First-principles data

BiGeSbTe4 [R3m], free-standing 2D crystal, 2 ML / rev-vdW-DF2 / cleavage energy: 0.39 J/m²
ε-GaTe, 2D form, 1 layer / PBEsol+D3 / cleavage energy: 0.34 J/m²